Computed values

At the HSEsol+SOC level, Ti2V [Cmcm] shows a unit cell volume (12 atoms) of 183.5 Å³. According to DFT (PBEsol), Pd2IrNiSi8 (palladium iridium nickel silicide) [No. 10] has a conventional cell volume (12 atoms) of 179.0 Å³.